{"compound": "gordonite (MgAl2(PO4)2(OH)2·8H2O)", "method": "DFT-r2SCAN", "C44 [GPa]": 24.6, "C55 [GPa]": 35.8, "C66 [GPa]": 39.6, "C14 [GPa]": 2.2, "C15 [GPa]": -2.2, "C16 [GPa]": 4.4}
{"compound": "In4IrLa", "space_group": "Cmcm", "method": "DFT-r2SCAN", "mean Bader basin volume V_Bader of La [Å^3]": 23.9, "mean Bader basin volume V_Bader of Ir [Å^3]": 25.0, "mean Bader basin volume V_Bader of In [Å^3]": 23.6}
{"compound": "Zn2AuBa", "space_group": "Cmcm", "method": "DFT-r2SCAN", "asymmetry parameter of the electric field gradient at Ba": 1, "size of the Ba NMR quadrupolar coupling CQ [MHz]": 53.3, "highest-frequency Ba NQR line [MHz]": 30.7, "electric field gradient (EFG) Vzz at zinc nuclei [×10²¹ V/m²]": 4.81, "asymmetry parameter of the electric field gradient at Zn": 0.21}
{"compound": "ZnHgTe2", "space_group": "Pmn21", "method": "r2SCAN+rVV10", "mean force-constant self-term for Hg [N/m]": 68, "mean force-constant self-term for Zn [N/m]": 79, "mean force-constant self-term for Te [N/m]": 112}
{"compound": "C18H14Cl4N2O6", "space_group": "P-1", "method": "r2SCAN+rVV10", "heat of formation [eV atom⁻¹]": -0.3}
{"compound": "Ru3Si", "space_group": "Fm-3m", "system": "(221) surface", "method": "DFT-r2SCAN", "remark": "perhaps lowered by a distortion", "γ_surf [J/m2]": 1.9}
{"compound": "In2Te3", "space_group": "Cc", "method": "r2SCAN+rVV10", "shear modulus μ [GPa]": 13.5, "Young's modulus (Y) [GPa]": 34.2, "Poisson's ratio ν": 0.26, "theoretical density [g/cm^3]": 5.63, "K [GPa]": 24.0, "elastic anisotropy index Aᵁ": 0.45, "experiment": "In2Te3 (fcc, F-43m): density = 5.78 g/cm³"}
{"compound": "PtCuLa4Ba2O10", "space_group": "Cmmm", "method": "r2SCAN shifted to the HSE06 gap", "long-wavelength refractive index": 2.11, "optical dielectric constant": 4.45, "n(589 nm)": 2.16, "long-wavelength birefringence": 0.028, "Δn(589 nm)": 0.034, "reciprocal dispersive power": 30}
{"compound": "Mg3NF3", "space_group": "Pm-3m", "method": "r2SCAN+rVV10", "heat of formation [eV atom⁻¹]": -2.9}
{"compound": "InZnAgTe3", "space_group": "Cm", "system": "antisite indium on the zinc sublattice (InZn)", "method": "r2SCAN+rVV10 with HSE06 band edges", "(+/0) charge transition level above the VBM [eV]": 1.01, "(+/0) charge transition level below the CBM [eV]": 0.01}
{"compound": "Ba6Ge2NF", "space_group": "P21/c", "method": "r2SCAN+rVV10", "shear modulus μ [GPa]": 18.9, "Young's modulus (Y) [GPa]": 48.0, "Poisson's ratio ν": 0.27, "theoretical density [g/cm^3]": 5.26, "K [GPa]": 34.9, "elastic anisotropy index Aᵁ": 0.14}
{"compound": "AgVSb", "space_group": "P4/nmm", "method": "DFT-r2SCAN", "remark": "The state that began with all its spins parallel has moments of quite other sizes, and lies 62 meV per spin above this order in r2SCAN, which is far less than in the model. So its spins don't follow the model, and none of these values can be relied on", "average on-site plus induced spin moment μs per V [Bohr magnetons]": 1.55}
{"compound": "CuIr2Sr2Si3", "space_group": "Amm2", "method": "DFT-r2SCAN", "5d-projected electron count per Ir site in the occupied bands": 8.2, "Ir 5d-band center vs. EF (occupied states) [eV]": -3.51, "3d-projected electron count per Cu site in the occupied bands": 9.8, "Cu 3d-band center vs. EF (occupied states) [eV]": -3.29, "3p-projected electron count per Si site in the occupied bands": 3.3, "Si 3p-band center vs. EF (occupied states) [eV]": -3.26}
{"compound": "SnSrS3", "space_group": "Pnma", "system": "antisite sulfur on the tin sublattice (SSn), in the growth that favours it most", "method": "r2SCAN with HSE06 band edges", "remark": "further charges may be stable", "formation energy at the VBM for charge state +2 [eV]": 0.18, "formation energy at the VBM for charge state 0 [eV]": 2.05}
{"compound": "RuBaF6", "space_group": "P-1", "method": "DFT-r2SCAN", "size of the Ru NMR quadrupolar coupling CQ [MHz]": 259, "highest-frequency Ru NQR line [MHz]": 76.7}
{"compound": "AlGa5P5As", "space_group": "P3m1", "method": "MS0", "mean atomic volume [Å³/atom]": 21}